crystal	symmetry	functional	remark	result
LiAl₅	P6/mmm	r²SCAN+rVV10	-	magnetic moment per formula unit 0.00 μB
InCuFe₂S₄	I4̄2m	OFR2	-	net magnetic moment 0.00 μB per formula unit
MgMnSeTe	Pm	DFT (LDA)	-	magnetic moment 0.00 μB per formula unit
MnFe7N2	P4/mmm	DFT-HSE06	another spin order may be lower	total spin moment per formula unit 23.69 μB
Li₃Al(BO₃)₂	P1̄	DFT-r2SCAN	-	magnetic moment 0.00 μB per formula unit
Pr8Ru3Ir2	C2/m	DFT-r2SCAN	4f moments left out	total magnetic moment per formula unit 0.00 Bohr magnetons
TaCo₄Ga₃	I4/mmm	DFT-r2SCAN	-	total spin moment per formula unit 2.68 μB
In₃AsSe₃	R3m	r²SCAN+rVV10	-	magnetic moment per formula unit 0.00 μB
pyrochlore Y₂Mn₂O₇	-	PBE+U	-	magnetic moment per formula unit 6.00 μB
V₂GaO₆	C2/m	PBEsol+SOC	another spin order may be lower	net magnetic moment 1.00 μB/formula unit
MnV	P6̄m2	rVV10	another spin order may be lower	net magnetic moment 1.45 μB/formula unit
Ti8OsSi15O48	P1	r²SCANh	-	net magnetic moment 0.00 μB per formula unit
CoIrPt₄	C2/m	PBEsol+SOC	another spin order may be lower	total spin moment 2.97 μB per formula unit
Mn3FeRu2As3	Amm2	DFT-PBE	another spin order may be lower	magnetic moment 12.26 μB/formula unit
BaSrPb	Pnma	DFT-HSE06	-	magnetic moment per formula unit 0.00 μB
Mg4CoIn	Immm	DFT-r2SCAN	-	magnetic moment per formula unit 0.00 μB
Ca₂P₂Se₆	P2₁/c	DFT-r2SCAN	-	net magnetic moment 0.00 μB per formula unit
(C₂H₃N)₂(Br₂)	C2/m	r²SCAN+rVV10	-	total magnetic moment 0.00 μB/formula unit
CoNiCu	I4mm	OFR2	another spin order may be lower	total magnetic moment 2.26 μB/formula unit
EuNiZnAl₂	Fmm2	vdW-DF2	another spin order may be lower	total spin moment 6.89 μB/formula unit
AuGaO₂	P6₃/mmc	DFT-HSE06	-	magnetic moment per formula unit 0.00 μB
I-phase copper(I) tetrathiomolybdate	-	r²SCAN+D4	-	net magnetic moment 0.00 μB per formula unit
Gd₂Ag₂In	P4/mbm	LDA+U+SOC	another spin order may be lower	total spin moment per formula unit 14.72 μB
SrMg5Bi4	P-3m1	r²SCAN+rVV10	-	total spin moment per formula unit 0.00 μB